orthorhombic perovskite yttrium orthoscandate, V_Y by r2SCAN with HSE06 band edges => zero phonon line (electron capture at charge -2) 4.74 eV, relaxation energy (electron capture at charge -2) 1.13 eV, mean phonon energy (electron capture at charge -2) 56 meV, lower bound on the Huang Rhys factor (electron capture at charge -2) 20.1, classical barrier to nonradiative capture (electron capture at charge -2) 2.88 eV, emission peak if radiative (electron capture at charge -2) 3.61 eV
tetragonal MgGa3 (space group #139) by r²SCAN => permittivity at 633 nm (ε1) -53, permittivity at 633 nm (ε2) 31
tetragonal Ti2RuSi2 (space group #127), uniaxial strain ∥ [100]: -2.4% by PET-OMAD-S (machine-learned potential) => energy relative to the unstrained cell 3.707 meV/atom, uniaxial stress, positive in tension -3.260 GPa
rhombohedral Na4BiPu3S8 (space group #166) by r²SCAN => formation energy -1.68 eV per atom
orthorhombic ordered AgTe0.5Se0.5S (space group #36) by r2SCAN with spin–orbit coupling => valence spin splitting 42 meV, conduction spin splitting 17 meV
orthorhombic ScMoFe (space group #74) by r²SCAN => shear modulus 54.8 GPa, Young's modulus 144 GPa, Poisson ratio 0.31, density 6.62 g/cm³, hydrostatic bulk modulus 127 GPa, universal anisotropy index 0.23
trigonal InPu2Br6 (space group #162) by r2SCAN+rVV10 => calculated least direct gap 0.27 eV, calculated band gap with spin-orbit coupling 0.25 eV
tetragonal BaSr2AlO4F (space group #140), V_F by DD-RSH-CAM => transition level above valence band (+1/0) 4.33 eV, transition level below conduction band (+1/0) 3.53 eV, transition level above valence band (0/-1) 5.92 eV, transition level below conduction band (0/-1) 1.94 eV
tetragonal ordered MgSn0.5Si0.5P2 (space group #82), Li_Mg, 2c site at fractional coordinates (0, 0.5, 0.25), growth optimized for forming this defect by r2SCAN with HSE06 band edges (remark: further charges may be stable) => formation energy with Fermi level at valence band top (charge 0) 1.31 eV, formation energy with Fermi level at valence band top (charge -1) 1.82 eV
hexagonal Hf3Nb2Ga3 (space group #193) by r²SCAN => interband ε2 (3 eV) 13, interband ε2 (5 eV) 9.6
trigonal Cs2NaCrBr6 (space group #164) by r2SCAN+U+rVV10 => mean electron effective mass 3.10 electron masses
LaGeS3 (space group P21/c), electrons by r2SCAN with spin–orbit coupling => Seebeck coefficient at 900 K (doping 1e+18 per cm³) -751 μV/K, Seebeck coefficient at 900 K (doping 1e+19 per cm³) -552 μV/K, Seebeck coefficient at 900 K (doping 1e+20 per cm³) -355 μV/K, Seebeck coefficient at 900 K (doping 1e+21 per cm³) -165 μV/K
Cu2SiSe3 (space group Imm2) by GGA-PBEsol => formation energy -0.27 eV per atom
NiPS3 (space group C2/m), at 300 K by r2SCAN+rVV10 => median speed (heat carriers along the worst direction) 1.9 km/s, median lifetime (heat carriers along the worst direction) 49 ps
As4Te3 (space group R-3m) by LDA => density of states within about 0.2 eV of the Fermi level 0.069 states/eV per atom
monoclinic MgIrP (space group #14) by r²SCAN => formation energy -0.69 eV per atom
chalcopyrite CdSiSb2, C_Sb, at the allowed chemical potentials that minimize its formation energy by r2SCAN+rVV10 with HSE06 band edges => formation energy with Fermi level in mid gap 2.47 eV
tetragonal ordered Mg0.5Zn0.5Po (space group #122) by r2SCAN+rVV10 => electron density of states mass 0.068 m_e, effective density of conduction states at 300 K 4.4e+17 per cm³, distance to the next conduction band 1.43 eV, hole mass 0.62 m_e, hole density of states mass 1.5 m_e, effective density of valence states at 300 K 4.5e+19 per cm³
orthorhombic Bi2ZrSnS6 (space group #31) by r2SCAN+rVV10 => density 5.35 g/cm³, energy above competing phases 24 meV/atom, cohesive energy 4.15 eV/atom
YMoN3 (space group Pmc21) by r²SCAN => mean electron effective mass 1.30 electron masses
orthorhombic Ti3Pb (space group #63) by r2SCAN+SOC => volume 18.3 Å³ per atom
Ba23HgMo8O48 (space group P-1) by r2SCANh => calculated least direct gap 3.18 eV, density 6.16 g/cm³
BiZn2SbO6 (space group R3) by r²SCAN => powder d 4.49 pm/V, largest d with pump and harmonic polarised alike 9.37 pm/V, Miller ratio 0.097 pm/V
BaPaO3 (space group Pm-3m) by r²SCAN => electrons per atom (filled shells, O 2p) 4.8, band centre from the valence band top (filled shells, O 2p) -5.70 eV